At the DFT-r2SCAN level, the manganese iron silicide Mn2Fe3Si (R-3m) shows a shear modulus of elasticity of 92 GPa and a Young's modulus of 223 GPa.